With PBEsol+DMFT, we obtain for α-Ti (P6_3/mmc, #194) (-1.6% uniaxial strain along [1-100]) a largest persistent d-electron local moment in the paramagnet of 0.130 Bohr magnetons, a largest instantaneous d-shell magnetic moment of 1.677 Bohr magnetons and a quasiparticle mass enhancement of 1.206.

Calculations on C_{N} in filled β-Mn-type Mo3Ni2N (1 in 4) with PBEsol+DMFT yield a largest persistent d-electron local moment in the paramagnet of 0.118 Bohr magnetons and a largest instantaneous d-shell magnetic moment of 1.752 Bohr magnetons.

Calculations on NbPd2 intermetallic (Immm, #71) (+2% uniaxial strain along [100]) with PBEsol+DMFT yield a largest persistent d-electron local moment in the paramagnet of 0.123 Bohr magnetons, a largest instantaneous d-shell magnetic moment of 1.770 Bohr magnetons and a quasiparticle mass enhancement of 1.126.

Calculations on Hf3FeCo2 (P-3m1) with PBEsol+DMFT yield a largest persistent d-electron local moment in the paramagnet of 0.548 Bohr magnetons, a largest instantaneous d-shell magnetic moment of 1.692 Bohr magnetons and a quasiparticle mass enhancement of 1.746.

Calculations on Ba2VS4 (I4/mmm) with PBEsol+DMFT yield a largest persistent d-electron local moment in the paramagnet of 0.821 Bohr magnetons, a largest instantaneous d-shell magnetic moment of 1.905 Bohr magnetons and a quasiparticle mass enhancement of 1.728.

With PBEsol+DMFT, we obtain for PtPdCo2 intermetallic (Cmmm, #65) a largest persistent d-electron local moment in the paramagnet of 1.617 Bohr magnetons, a largest instantaneous d-shell magnetic moment of 1.913 Bohr magnetons and a quasiparticle mass enhancement of 4.390.

With PBEsol+DMFT, we obtain for a thin (110)-oriented layer of Fe2PtAu intermetallic (about 8 Å thick, with Ag for the outermost Au) a largest persistent d-electron local moment in the paramagnet of 2.855 Bohr magnetons and a largest instantaneous d-shell magnetic moment of 2.960 Bohr magnetons.

With PBEsol+DMFT, we obtain for Co5Al4Ge (P4/mmm) (+1% uniaxial strain along [001]) a largest persistent d-electron local moment in the paramagnet of 0.308 Bohr magnetons, a largest instantaneous d-shell magnetic moment of 1.347 Bohr magnetons and a quasiparticle mass enhancement of 1.514.